- PtF4 (P212121): r2SCAN+SOC r2SCAN band gap with spin-orbit coupling 1.40 eV